{"compound": "CuSi₂P₃", "space_group": "Imm2", "method": "r2SCAN", "molar heat capacity at constant volume at 50 K [J/(mol K)]": 18.6, "molar heat capacity at constant volume at 100 K [J/(mol K)]": 52.2, "molar heat capacity at constant volume at 200 K [J/(mol K)]": 100.8, "molar heat capacity at constant volume at 298 K [J/(mol K)]": 123.0, "molar heat capacity at constant volume at 600 K [J/(mol K)]": 142.2, "molar heat capacity at constant volume at 1000 K [J/(mol K)]": 147.0}
{"compound": "CaMg₅Bi₄", "space_group": "P-3m1", "method": "r2SCAN+rVV10", "molar heat capacity at constant volume at 50 K [J/(mol K)]": 103, "molar heat capacity at constant volume at 100 K [J/(mol K)]": 177, "molar heat capacity at constant volume at 200 K [J/(mol K)]": 226, "molar heat capacity at constant volume at 298 K [J/(mol K)]": 238, "molar heat capacity at constant volume at 600 K [J/(mol K)]": 247, "molar heat capacity at constant volume at 1000 K [J/(mol K)]": 248}
{"compound": "Mg₂VO₃", "space_group": "P-3m1", "method": "r2SCAN+U", "molar heat capacity at constant volume at 50 K [J/(mol K)]": 3.6, "molar heat capacity at constant volume at 100 K [J/(mol K)]": 27.6, "molar heat capacity at constant volume at 200 K [J/(mol K)]": 83.4, "molar heat capacity at constant volume at 298 K [J/(mol K)]": 112.2, "molar heat capacity at constant volume at 600 K [J/(mol K)]": 138.6, "molar heat capacity at constant volume at 1000 K [J/(mol K)]": 145.8}
{"compound": "BaY₂S₄", "space_group": "Cmcm", "method": "r2SCAN+rVV10", "molar heat capacity at constant volume at 50 K [J/(mol K)]": 45.5, "molar heat capacity at constant volume at 100 K [J/(mol K)]": 102.9, "molar heat capacity at constant volume at 200 K [J/(mol K)]": 149.1, "molar heat capacity at constant volume at 298 K [J/(mol K)]": 162.4, "molar heat capacity at constant volume at 600 K [J/(mol K)]": 171.5, "molar heat capacity at constant volume at 1000 K [J/(mol K)]": 173.6}
{"compound": "ordered ScSe₀.₂S₀.₈", "space_group": "R-3m", "method": "r2SCAN", "molar heat capacity at constant volume at 50 K [J/(mol K)]": 9.6, "molar heat capacity at constant volume at 100 K [J/(mol K)]": 25.8, "molar heat capacity at constant volume at 200 K [J/(mol K)]": 40.6, "molar heat capacity at constant volume at 298 K [J/(mol K)]": 45.2, "molar heat capacity at constant volume at 600 K [J/(mol K)]": 48.6, "molar heat capacity at constant volume at 1000 K [J/(mol K)]": 49.4}
{"compound": "Ba₂Co₂ClF₇", "space_group": "P2₁/m", "method": "r2SCAN+U", "molar heat capacity at constant volume at 50 K [J/(mol K)]": 70, "molar heat capacity at constant volume at 100 K [J/(mol K)]": 157, "molar heat capacity at constant volume at 200 K [J/(mol K)]": 240, "molar heat capacity at constant volume at 298 K [J/(mol K)]": 269, "molar heat capacity at constant volume at 600 K [J/(mol K)]": 292, "molar heat capacity at constant volume at 1000 K [J/(mol K)]": 296}
{"compound": "MnSeO4", "space_group": "Pnma", "method": "r2SCAN+U", "molar heat capacity at constant volume at 50 K [J/(mol K)]": 23.4, "molar heat capacity at constant volume at 100 K [J/(mol K)]": 54.0, "molar heat capacity at constant volume at 200 K [J/(mol K)]": 91.2, "molar heat capacity at constant volume at 298 K [J/(mol K)]": 111.0, "molar heat capacity at constant volume at 600 K [J/(mol K)]": 136.2, "molar heat capacity at constant volume at 1000 K [J/(mol K)]": 144.0}
{"compound": "barium gallate (BaGa2O4)", "space_group": "Ama2", "method": "r2SCAN", "molar heat capacity at constant volume at 50 K [J/(mol K)]": 34.3, "molar heat capacity at constant volume at 100 K [J/(mol K)]": 70.7, "molar heat capacity at constant volume at 200 K [J/(mol K)]": 113.4, "molar heat capacity at constant volume at 298 K [J/(mol K)]": 136.5, "molar heat capacity at constant volume at 600 K [J/(mol K)]": 162.4, "molar heat capacity at constant volume at 1000 K [J/(mol K)]": 170.1}
{"compound": "YFeSi", "space_group": "P4/nmm", "method": "r2SCAN", "molar heat capacity at constant volume at 50 K [J/(mol K)]": 15.3, "molar heat capacity at constant volume at 100 K [J/(mol K)]": 40.5, "molar heat capacity at constant volume at 200 K [J/(mol K)]": 61.8, "molar heat capacity at constant volume at 298 K [J/(mol K)]": 68.4, "molar heat capacity at constant volume at 600 K [J/(mol K)]": 73.2, "molar heat capacity at constant volume at 1000 K [J/(mol K)]": 74.1}
{"compound": "NaAlTe₂", "space_group": "I4/mcm", "method": "r2SCAN+rVV10", "molar heat capacity at constant volume at 50 K [J/(mol K)]": 46.8, "molar heat capacity at constant volume at 100 K [J/(mol K)]": 71.6, "molar heat capacity at constant volume at 200 K [J/(mol K)]": 89.2, "molar heat capacity at constant volume at 298 K [J/(mol K)]": 94.4, "molar heat capacity at constant volume at 600 K [J/(mol K)]": 98.4, "molar heat capacity at constant volume at 1000 K [J/(mol K)]": 99.2}
{"compound": "Ba₂NiN₂", "space_group": "I4/mmm", "method": "r2SCAN", "molar heat capacity at constant volume at 50 K [J/(mol K)]": 40.5, "molar heat capacity at constant volume at 100 K [J/(mol K)]": 74.5, "molar heat capacity at constant volume at 200 K [J/(mol K)]": 99.0, "molar heat capacity at constant volume at 298 K [J/(mol K)]": 109.0, "molar heat capacity at constant volume at 600 K [J/(mol K)]": 119.5, "molar heat capacity at constant volume at 1000 K [J/(mol K)]": 123.0}
{"compound": "AgCr₄SnSe₈", "space_group": "F-43m", "method": "r2SCAN", "molar heat capacity at constant volume at 50 K [J/(mol K)]": 108, "molar heat capacity at constant volume at 100 K [J/(mol K)]": 225, "molar heat capacity at constant volume at 200 K [J/(mol K)]": 308, "molar heat capacity at constant volume at 298 K [J/(mol K)]": 329, "molar heat capacity at constant volume at 600 K [J/(mol K)]": 344, "molar heat capacity at constant volume at 1000 K [J/(mol K)]": 347}
{"compound": "barium selenite (BaSeO3)", "space_group": "P2₁/m", "method": "r2SCAN", "molar heat capacity at constant volume at 50 K [J/(mol K)]": 32.0, "molar heat capacity at constant volume at 100 K [J/(mol K)]": 60.0, "molar heat capacity at constant volume at 200 K [J/(mol K)]": 86.0, "molar heat capacity at constant volume at 298 K [J/(mol K)]": 100.0, "molar heat capacity at constant volume at 600 K [J/(mol K)]": 116.5, "molar heat capacity at constant volume at 1000 K [J/(mol K)]": 121.5}
{"compound": "Ge₂Se₃", "space_group": "R-3m", "method": "r2SCAN+rVV10", "molar heat capacity at constant volume at 50 K [J/(mol K)]": 48.0, "molar heat capacity at constant volume at 100 K [J/(mol K)]": 91.5, "molar heat capacity at constant volume at 200 K [J/(mol K)]": 114.5, "molar heat capacity at constant volume at 298 K [J/(mol K)]": 120.0, "molar heat capacity at constant volume at 600 K [J/(mol K)]": 123.5, "molar heat capacity at constant volume at 1000 K [J/(mol K)]": 124.5}
{"compound": "Nb₂PS₁₀", "space_group": "P2₁2₁2", "method": "r2SCAN+rVV10", "molar heat capacity at constant volume at 50 K [J/(mol K)]": 55, "molar heat capacity at constant volume at 100 K [J/(mol K)]": 134, "molar heat capacity at constant volume at 200 K [J/(mol K)]": 231, "molar heat capacity at constant volume at 298 K [J/(mol K)]": 273, "molar heat capacity at constant volume at 600 K [J/(mol K)]": 309, "molar heat capacity at constant volume at 1000 K [J/(mol K)]": 318}
{"compound": "KH₃F₄", "space_group": "R-3c", "method": "r2SCAN", "molar heat capacity at constant volume at 50 K [J/(mol K)]": 47.2, "molar heat capacity at constant volume at 100 K [J/(mol K)]": 82.4, "molar heat capacity at constant volume at 200 K [J/(mol K)]": 110.4, "molar heat capacity at constant volume at 298 K [J/(mol K)]": 126.4, "molar heat capacity at constant volume at 600 K [J/(mol K)]": 156.0, "molar heat capacity at constant volume at 1000 K [J/(mol K)]": 172.8}
{"compound": "olivine-type NaHoGeO₄", "method": "r2SCAN", "molar heat capacity at constant volume at 50 K [J/(mol K)]": 23.1, "molar heat capacity at constant volume at 100 K [J/(mol K)]": 62.3, "molar heat capacity at constant volume at 200 K [J/(mol K)]": 110.6, "molar heat capacity at constant volume at 298 K [J/(mol K)]": 135.1, "molar heat capacity at constant volume at 600 K [J/(mol K)]": 161.7, "molar heat capacity at constant volume at 1000 K [J/(mol K)]": 169.4}
{"compound": "InSe", "space_group": "Pmmn", "method": "r2SCAN+rVV10", "molar heat capacity at constant volume at 50 K [J/(mol K)]": 24.6, "molar heat capacity at constant volume at 100 K [J/(mol K)]": 38.8, "molar heat capacity at constant volume at 200 K [J/(mol K)]": 46.4, "molar heat capacity at constant volume at 298 K [J/(mol K)]": 48.2, "molar heat capacity at constant volume at 600 K [J/(mol K)]": 49.4, "molar heat capacity at constant volume at 1000 K [J/(mol K)]": 49.8, "measured": "InSe (phase not stated): heat capacity = 49.75 J/(mol K) (298.15 K)"}
{"compound": "CsZn₄(BO₃)₃", "space_group": "P2/c", "method": "r2SCAN", "molar heat capacity at constant volume at 50 K [J/(mol K)]": 71, "molar heat capacity at constant volume at 100 K [J/(mol K)]": 146, "molar heat capacity at constant volume at 200 K [J/(mol K)]": 233, "molar heat capacity at constant volume at 298 K [J/(mol K)]": 286, "molar heat capacity at constant volume at 600 K [J/(mol K)]": 367, "molar heat capacity at constant volume at 1000 K [J/(mol K)]": 400}
{"compound": "ordered CdTe₀.₅Se₀.₅", "space_group": "I-42d", "method": "r2SCAN+rVV10", "molar heat capacity at constant volume at 50 K [J/(mol K)]": 24.4, "molar heat capacity at constant volume at 100 K [J/(mol K)]": 39.2, "molar heat capacity at constant volume at 200 K [J/(mol K)]": 46.6, "molar heat capacity at constant volume at 298 K [J/(mol K)]": 48.4, "molar heat capacity at constant volume at 600 K [J/(mol K)]": 49.6, "molar heat capacity at constant volume at 1000 K [J/(mol K)]": 49.8}
{"compound": "AuIrS₂", "space_group": "P6₃/mmc", "method": "r2SCAN", "molar heat capacity at constant volume at 50 K [J/(mol K)]": 25.6, "molar heat capacity at constant volume at 100 K [J/(mol K)]": 47.2, "molar heat capacity at constant volume at 200 K [J/(mol K)]": 75.2, "molar heat capacity at constant volume at 298 K [J/(mol K)]": 86.8, "molar heat capacity at constant volume at 600 K [J/(mol K)]": 96.0, "molar heat capacity at constant volume at 1000 K [J/(mol K)]": 98.4}
{"compound": "CaAsP", "space_group": "C2", "method": "r2SCAN", "molar heat capacity at constant volume at 50 K [J/(mol K)]": 18.0, "molar heat capacity at constant volume at 100 K [J/(mol K)]": 42.9, "molar heat capacity at constant volume at 200 K [J/(mol K)]": 62.7, "molar heat capacity at constant volume at 298 K [J/(mol K)]": 68.7, "molar heat capacity at constant volume at 600 K [J/(mol K)]": 73.2, "molar heat capacity at constant volume at 1000 K [J/(mol K)]": 74.1}
{"compound": "PdPtTeO₆", "space_group": "P-31c", "method": "r2SCAN", "molar heat capacity at constant volume at 50 K [J/(mol K)]": 23.4, "molar heat capacity at constant volume at 100 K [J/(mol K)]": 63.9, "molar heat capacity at constant volume at 200 K [J/(mol K)]": 126.9, "molar heat capacity at constant volume at 298 K [J/(mol K)]": 164.7, "molar heat capacity at constant volume at 600 K [J/(mol K)]": 206.1, "molar heat capacity at constant volume at 1000 K [J/(mol K)]": 217.8}
{"compound": "Pd₂Ga₂Al", "space_group": "P-3m1", "method": "r2SCAN", "molar heat capacity at constant volume at 50 K [J/(mol K)]": 38.0, "molar heat capacity at constant volume at 100 K [J/(mol K)]": 81.5, "molar heat capacity at constant volume at 200 K [J/(mol K)]": 110.0, "molar heat capacity at constant volume at 298 K [J/(mol K)]": 117.5, "molar heat capacity at constant volume at 600 K [J/(mol K)]": 123.0, "molar heat capacity at constant volume at 1000 K [J/(mol K)]": 124.0}